First-principles data

Crystal; Space group; System; Method; Remark; Result
intermetallic Ag5Al2; #139; P = 2.5 GPa; rSCAN; -; density of states N(E) averaged over approximately E_F ± 0.2 eV 0.219 states/eV per atom
intermetallic ZrNb; #129; -; GGA-PBEsol; -; "density of states N(E) averaged over approximately E_F ± 0.2 eV 1.437 states/eV per atom; Fermi velocity averaged over the Fermi surface 3.913 10⁵ m/s; Drude ħω_p (rms average over x, y and z) 6.161 eV; ab-plane unscreened plasma frequency 6.631 eV; orientation-averaged ρλ product 5.921 10⁻¹⁶ Ω m²; basal-plane ρλ 5.069 10⁻¹⁶ Ω m²"
SrCuGe3; I4mm; -; rev-vdW-DF2; -; density of states N(E) averaged over approximately E_F ± 0.2 eV 0.265 states/eV per atom
intermetallic Fe6Ga; #166; -; DFT-LDA; -; "density of states N(E) averaged over approximately E_F ± 0.2 eV 0.734 states/eV per atom; DOS spin polarization near E_F -45.09 %; maximum site-projected spin moment 2.475 Bohr magnetons"
intermetallic Sc4HfAl2; #166; (10-11) surface plane, 12.3 Å thick; GGA-PBEsol; -; density of states N(E) averaged over approximately E_F ± 0.2 eV 1.219 states/eV per atom
intermetallic Ti2TaMo3; #65; -1% strain applied along the [100] axis; OFR2; -; "density of states N(E) averaged over approximately E_F ± 0.2 eV 1.504 states/eV per atom; elastic strain energy 0.466 meV per atom; uniaxial stress σ (positive in tension) -0.822 GPa"
CdSnAsSb; #160; +3% strain applied along the [0001] axis; OFR2; -; "density of states N(E) averaged over approximately E_F ± 0.2 eV 0.071 states/eV per atom; elastic strain energy 4.537 meV per atom; uniaxial stress σ (positive in tension) 1.853 GPa"
CaOsPtSi2; I-4m2; -; r²SCAN; -; density of states N(E) averaged over approximately E_F ± 0.2 eV 0.281 states/eV per atom
intermetallic Ta8Pt; #69; -; r²SCAN; -; density of states N(E) averaged over approximately E_F ± 0.2 eV 0.832 states/eV per atom
CaCu2GaGe (calcium copper gallium germanide); #44; (010) surface plane, 12.2 Å thick; GGA-PBEsol; -; density of states N(E) averaged over approximately E_F ± 0.2 eV 0.489 states/eV per atom
VMoS4 (vanadium molybdenum sulfide); #6; in the ZrMoS4 lattice; r2SCAN+D3(BJ); -; density of states N(E) averaged over approximately E_F ± 0.2 eV 0.469 states/eV per atom
CuSiP2; #122; -; GGA-PBEsol; -; density of states N(E) averaged over approximately E_F ± 0.2 eV 0.529 states/eV per atom
MgHf3N4 (magnesium hafnium nitride); #139; -; r²SCAN; -; density of states N(E) averaged over approximately E_F ± 0.2 eV 0.193 states/eV per atom
NbV3Te8; R-3m; sheet, 2 layers; BEEF-vdW; -; "density of states N(E) averaged over approximately E_F ± 0.2 eV 0.384 states/eV per atom; DOS spin polarization near E_F -3.83 %; maximum site-projected spin moment 1.389 Bohr magnetons"
intermetallic IrPtNi2Al4; #107; -1.5% strain applied along the [110] axis; TM; -; density of states N(E) averaged over approximately E_F ± 0.2 eV 0.444 states/eV per atom
intermetallic SrNi2Cd; #166; -; r2SCAN+rVV10; -; density of states N(E) averaged over approximately E_F ± 0.2 eV 0.561 states/eV per atom
PdNi5; P-62m; (10-10) surface, 11.3 Å film; r²SCAN; -; "density of states N(E) averaged over approximately E_F ± 0.2 eV 1.370 states/eV per atom; DOS spin polarization near E_F -78.52 %; maximum site-projected spin moment 0.939 Bohr magnetons"
intermetallic LaPtPdIn; #160; (11-20) surface plane, 4.6 Å thick; HSE12s+SOC; doubtful; density of states N(E) averaged over approximately E_F ± 0.2 eV 0.362 states/eV per atom
intermetallic Mg3Y3AuCu2; #189; -; rev-vdW-DF2; -; density of states N(E) averaged over approximately E_F ± 0.2 eV 0.859 states/eV per atom
Ta4CN3; Pm; -; TM; -; density of states N(E) averaged over approximately E_F ± 0.2 eV 0.449 states/eV per atom
intermetallic Ru3Ir; #187; -; OFR2; -; "density of states N(E) averaged over approximately E_F ± 0.2 eV 0.767 states/eV per atom; Fermi velocity averaged over the Fermi surface 6.044 10⁵ m/s"
intermetallic NbIrNiAl; #131; -; DFT-LDA; -; density of states N(E) averaged over approximately E_F ± 0.2 eV 0.676 states/eV per atom
MgPt4PdSb; P4/mmm; -; TM; -; density of states N(E) averaged over approximately E_F ± 0.2 eV 0.370 states/eV per atom
MnPd5Si (manganese palladium silicide); #123; biaxially strained by +3.6% in the (001) plane, cell otherwise fixed; GGA-PBEsol; -; "density of states N(E) averaged over approximately E_F ± 0.2 eV 0.356 states/eV per atom; DOS spin polarization near E_F 15.30 %; maximum site-projected spin moment 3.917 Bohr magnetons; E_MAE (easy axis > 0) -0.030 meV per atom; magnetocrystalline anisotropy constant K (K > 0 for an easy axis) -0.303 MJ/m³; orbital magnetic moment of the most magnetic element 0.014 Bohr magnetons"
BaCaLa2Cu; P4/mmm; -; mBEEF; -; density of states N(E) averaged over approximately E_F ± 0.2 eV 1.412 states/eV per atom
intermetallic ZrTiZn; #129; in the ZrTiCu lattice; r2SCAN-L; -; density of states N(E) averaged over approximately E_F ± 0.2 eV 1.062 states/eV per atom
intermetallic Hf3PtCu2Zn3; #189; -; TM; -; density of states N(E) averaged over approximately E_F ± 0.2 eV 0.793 states/eV per atom
intermetallic SrIrPb; #129; P = 4 GPa; r²SCAN; -; density of states N(E) averaged over approximately E_F ± 0.2 eV 0.517 states/eV per atom
WAl5; R32; -; DFT-LDA; -; density of states N(E) averaged over approximately E_F ± 0.2 eV 0.257 states/eV per atom
Cu2STe; #122; -; GGA-PBEsol; -; "density of states N(E) averaged over approximately E_F ± 0.2 eV 0.662 states/eV per atom; G_VRH 8.83 GPa; Young's modulus (Voigt–Reuss–Hill average) 25.55 GPa; elastic tensor component C11 84.83 GPa; elastic tensor component C12 77.46 GPa; elastic tensor component C13 78.40 GPa"
CuN2 (copper nitride); #166; -; r2SCAN+rVV10; -; "density of states N(E) averaged over approximately E_F ± 0.2 eV 0.308 states/eV per atom; Fermi velocity averaged over the Fermi surface 6.918 10⁵ m/s"
A15 Nb3Au; -; biaxially strained by -3.6% in the (001) plane, cell otherwise fixed; AM05; -; density of states N(E) averaged over approximately E_F ± 0.2 eV 1.331 states/eV per atom